First-principles data

| Compound | Symmetry | Theory | Remark | Result |
|---|---|---|---|---|
| CaCu2Au3 | P6/mmm | PBEsol | - | total magnetic moment per formula unit 0.00 μB |
| LaMnHfO5 | C2 | r2SCAN+U | - | total magnetic moment per formula unit 0.00 μB |
| C4H12Cl2CuN20 | P4nc | HSE06+D3(BJ) | - | magnetic moment per formula unit 1.00 μB |
| MgZnSi2P4 | Pc | r2SCAN+rVV10 | - | magnetic moment 0.00 μB/formula unit |
| Mo4SiTe8 | F-43m | r2SCAN+rVV10 | - | magnetic moment 0.00 μB per formula unit |
| dicobalt silicide | Fm-3m | PBEsol | - | total magnetic moment 0.42 μB per formula unit |
| Ti3VSe3Te5 | P3m1 | LDA | another spin order may be lower | magnetic moment 0.78 μB per formula unit |
| VIr | Pm-3m | r2SCAN | - | net moment 1.87 μB per formula unit |
| antimony selenide | P-3m1 | HSE06+D3 | - | magnetic moment 0.00 μB per formula unit |
| CsTh2Al4Si6 | P-3m1 | r2SCAN | - | magnetic moment 0.00 μB per formula unit |
| Ti6MnAs | Pm-3 | r2SCAN | - | magnetic moment 1.18 μB/formula unit |
| Pt14Te25 | Cm | r2SCAN+D4 | - | magnetic moment per formula unit 0.00 μB |